Calculated properties

Crystal	Space group	Functional	Result
Sn4Au3	R-3m	r²SCAN	unit cell volume (hexagonal axes, Z = 3) 504.0 Å³
AuLuSi	P-6m2	r²SCAN	unit cell volume 114.0 Å³; number of formula units Z 2